Computed values

crystal  symmetry  system  functional  remark  result
Ti5TeS3  Cm  -  PET-MAD-S 1.6 (machine-learned potential)  -  volume 17.4 Å3/atom
Cu₂MnF₈  I4̄2m  -  r2SCAN+U  -  ab-plane effective electron mass 7.0 m0
Sc₄CSe₂  Cmmm  -  r²SCAN  -  volume 20.7 Å3/atom
SrSn(010) [Cmcm]/Ba₃Nb₂O₈(0001) [R3̄m] junction  -  -  r2SCAN+rVV10  this method failed a lab check: work of separation  work of separation W_sep 0.72 J/m²
LaPdAs  P63/mmc  -  HSE06 + spin-orbit coupling  -  thermopower S (undoped, a direction, 300 K) -10 μV/K; thermopower S (undoped, a direction, 600 K) 1 μV/K; thermopower S (undoped, a direction, 900 K) 13 μV/K; Seebeck coefficient Sc of the undoped material at room temperature -2 μV/K; Seebeck coefficient Sc of the undoped material at 900 K -59 μV/K
Sc₃CoIn₃Ge₂  P6̄2m  -  LDA  doubtful: it includes the strain energy of another functional's geometry  heat of formation -0.58 eV per atom
MgHgO₂  R3̄m  -  GGA-PBEsol  -  softest optical mode frequency at q = 0 (negative if unstable) 134.7 1/cm; average high-frequency dielectric constant 5.399; long-wavelength refractive index n∞ averaged over polarisation directions 2.324; optical anisotropy Δn (ne − no) 0.318
La₃ZrPd₁₂  P4/mmm  -  r²SCAN  -  calculated bandgap 0.00 eV
RbGdBeF₆  P2₁/m  155Gd Mössbauer spectrum  r²SCAN  -  gadolinium isomer shift δIS (rel. to source in SmPd₃ matrix) 0.61 mm/s; Gd Mössbauer quadrupole coupling constant e²qQ 3.47 mm/s; electric field gradient Vzz at Gd 7.87 ×10²¹ V/m²; EFG asymmetry parameter η at the Gd site 0.63
HfTiO4  I41/a  Ti on Hf's site  r2SCAN with HSE06 band edges  -  (0/2+) defect level above the top of the valence band 0.68 eV; (0/2+) defect level below the bottom of the conduction band 4.29 eV; (-/0) defect level above the top of the valence band 3.70 eV; (-/0) defect level below the bottom of the conduction band 1.27 eV; (2-/-) defect level above the top of the valence band 4.22 eV
BaMg₂Sb₂(101̄1) [P3̄m1] on top of Te₂SO₇(010) [Pmn2₁]  -  -  r2SCAN+rVV10 with HSE06 band edges  -  valence-band edge of BaMg₂Sb₂ above that of Te₂SO₇ 4.54 eV; conduction-band edge of BaMg₂Sb₂ above that of Te₂SO₇ 0.880 eV
Li₂Cd₂O₃  C2/m  -  HSE  -  calculated min. direct gap 1.82 eV; calculated band gap in the presence of spin-orbit coupling 1.64 eV